Calculated properties

| crystal | space group | functional | result |
|---|---|---|---|
| cesium strontium chloride (CsSrCl₃) | Cm | PBEsol | unit cell volume (10 atoms) 354.0 Å³ |
| Cu₂PdPt₅ | I4/mmm | PET-OMat-S (machine-learned potential) | unit cell volume 234.8 Å³; number of formula units Z 2; volume per atom 14.68 Å³ |
| BaGa₉Mn₂ | P6/mmm | r2SCAN | unit cell volume (Z = 1) 225.6 Å³ |
| anatase HfO2 | I41/amd | rev-vdW-DF2 | unit cell volume (12 atoms) 165.0 Å³; volume per atom 13.75 Å³ |
| F₄Na₂Zn | I4/mmm | SG4 | unit cell volume (Z = 2) 189.6 Å³; volume per atom 13.54 Å³ |
| P₈PdTi | P3̄1c | r2SCAN | unit cell volume 319.2 Å³; number of atoms in the cell 20 |
| Sr2HfZrO6 | P4/mbm | MACE-MPA-0 (machine-learned potential) | unit cell volume (20 atoms) 283.6 Å³ |
| CsF₆Tc | R3̄m | PET-MAD-S 1.6 (machine-learned potential) | unit cell volume (hexagonal axes) 436.3 Å³; number of formula units Z 3 |
| Hg₃PbSe₂Te₂ | Pm | SevenNet-l3i5 (machine-learned potential) | unit cell volume (Z = 2) 580.2 Å³ |
| Ba₃Cd₄Ge₂ | C2/m | PET-MAD-S 1.6 (machine-learned potential) | unit cell volume (Z = 2) 567.5 Å³ |
| TmScRh2Te2 | P21/m | r²SCAN+rVV10 | unit cell volume 238.6 Å³; number of formula units Z 2; volume per atom 19.88 Å³ |
| Cu₇In | Fm3̄m | r2SCAN | unit cell volume (32 atoms) 406.1 Å³ |
| Ag₄La₃Li | Im3̄m | PBEsol | unit cell volume (16 atoms) 393.9 Å³ |
| V₂W | Fmmm | HSE06 | unit cell volume 166.8 Å³; number of formula units Z 4; volume per atom 13.90 Å³ |
| AgAl₃ | P4/nmm | PET-OMat-S (machine-learned potential) | unit cell volume 133.9 Å³; number of formula units Z 2 |
| AuInSSe | R3m | SevenNet-l3i5 (machine-learned potential) | unit cell volume (hexagonal axes, 12 atoms) 296.9 Å³ |
| Co₅Ni | P2/m | MEAM (force field) | unit cell volume 66.16 Å³; number of atoms in the cell 6 |
| Cu₃O₆V₂ | C2/m | r²SCAN+U | unit cell volume (Z = 2) 233.0 Å³; volume per atom 10.59 Å³ |
| RhRuV₂ | Amm2 | r2SCAN | unit cell volume 215.4 Å³; number of formula units Z 4 |
| P₂Ru₂Sr | I4/mmm | SOGGA | unit cell volume 174.9 Å³; number of formula units Z 2; volume per atom 17.49 Å³ |
| Ca₂IrRhZn₄ | Amm2 | PBEsol | unit cell volume 289.1 Å³; number of atoms in the cell 16; volume per atom 18.07 Å³ |
| CGeSi₂ | P4̄m2 | LDA | unit cell volume 58.71 Å³; number of atoms in the cell 4; volume per atom 14.68 Å³ |
| Cu2ZrO5 | P-1 | r2SCAN | unit cell volume (32 atoms) 340.2 Å³ |
| erbium aluminum garnet (Er₃Al₅O₁₂) | Ia3̄d | HSEsol | unit cell volume 1662 Å³; number of formula units Z 8; volume per atom 10.39 Å³ |